Formula	Space group	System	Method	Average DOS within approximately ±0.2 eV of the Fermi level [states/eV per atom]
YAu2Ge2	I4/mmm	at 9 GPa	r²SCAN	0.211